DFT results

- RbBa7W8O32 in P1: B3LYP conventional cell volume (48 atoms) 851.5 Å³
- SnCaSrP$_2$ in No. 36: AM05 conventional cell volume (Z = 4) 528.3 Å³
- NpRh3 in R-3m: SOGGA (remark: doubtful: the cell isn't fully relaxed) conventional cell volume (hexagonal axes) 183.4 Å³, number of atoms in the cell 12, volume per atom 15.28 Å³
- PtMgP in No. 62: PBEsol conventional cell volume 188.2 Å³, number of atoms in the cell 12
- BaBSe$_3$ in No. 14: r²SCAN+rVV10 conventional cell volume (20 atoms) 540.4 Å³
- Au$_2$Rh$_6$Ti in No. 71: r2SCAN conventional cell volume 264.0 Å³, number of formula units Z 2
- Fe$_7$MnSr$_8$O$_{24}$ in No. 221: r²SCAN+U conventional cell volume (Z = 1) 455.2 Å³
- BiAgBa in No. 194: r2SCAN conventional cell volume 202.1 Å³, number of atoms in the cell 6, volume per atom 33.69 Å³
- rutile TiO$_2$: PBE conventional cell volume 64.15 Å³, number of formula units Z 2
- CaH$_2$CdO$_2$Cl$_2$ in No. 156: r2SCAN conventional cell volume 123.5 Å³, number of formula units Z 1, volume per atom 15.44 Å³
- PbSiC2 in P3m1: r2SCAN conventional cell volume 113.0 Å³, number of atoms in the cell 8
- Si2N2O in Cmc21: PBE conventional cell volume 242.6 Å³, number of formula units Z 4, volume per atom 12.13 Å³
- BaB$_2$SnO$_6$ in No. 148: PET-MAD-S 1.6 (machine-learned potential) conventional cell volume (hexagonal axes, 30 atoms) 387.5 Å³, volume per atom 12.92 Å³
- 3R-MoSe$_2$: r²SCAN+rVV10 conventional cell volume (hexagonal axes, 9 atoms) 185.8 Å³
- AlPt$_2$Ba in No. 62: r2SCAN conventional cell volume (16 atoms) 348.5 Å³, volume per atom 21.78 Å³
- YCo4B in P6/mmm: PBEsol conventional cell volume 141.9 Å³, number of atoms in the cell 12
- AlIr$_3$V$_2$ in No. 123: r2SCAN conventional cell volume (Z = 1) 81.56 Å³
- Fe$_3$CsO$_6$ in No. 149: r²SCAN+U conventional cell volume (10 atoms) 160.7 Å³
- Sr$_2$BaO$_3$ in No. 71: r2SCAN conventional cell volume 222.5 Å³, number of formula units Z 2
- Yb2Cu3Zn8Al6 in R-3m: r2SCAN conventional cell volume (hexagonal axes) 881.2 Å³, number of atoms in the cell 57, volume per atom 15.46 Å³
- Ti3WC4 in I4/mmm: r2SCAN conventional cell volume 161.6 Å³, number of atoms in the cell 16
- Cu$_4$Pt$_6$Ir$_5$ in No. 164: r2SCAN conventional cell volume 210.6 Å³, number of atoms in the cell 15
- BaC$_{18}$H in No. 174: r2SCAN conventional cell volume (Z = 1) 200.0 Å³
- MgZn2Se3 in Cc: r2SCAN conventional cell volume (24 atoms) 572.6 Å³
- ordered In$_{0.25}$Ga$_{0.75}$Sb$_{0.25}$As$_{0.75}$ in No. 25: mBEEF conventional cell volume (8 atoms) 206.7 Å³
- K2PtI6 in P4/mnc: r2SCAN conventional cell volume (Z = 2) 700.6 Å³, volume per atom 38.92 Å³
- Sc2HgC in R-3m: PBEsol conventional cell volume (hexagonal axes, 12 atoms) 209.6 Å³
- CdMgI$_2$ in No. 194: r2SCAN (remark: doubtful: two programs disagree under PBEsol) conventional cell volume 345.1 Å³, number of formula units Z 2, volume per atom 43.14 Å³
- MoBaO$_4$ in No. 11: HSE06 conventional cell volume 212.7 Å³, number of atoms in the cell 12, volume per atom 17.72 Å³
- TlAsP$_2$S$_6$ in No. 4: HSE06 conventional cell volume 544.4 Å³, number of atoms in the cell 20
- In$_2$CuAsSe$_2$ in No. 119: PBEsol0 conventional cell volume (12 atoms) 301.0 Å³
- SnCdCu$_2$O$_4$ in No. 107: r²SCAN+D3(BJ) conventional cell volume (16 atoms) 198.4 Å³